First-principles data

[r2SCAN+rVV10 with the gap of HSE06, with independent particles] monoclinic Mg2HgSe3 [Cc]: max. principal RI (λ = 1550 nm) = 2.40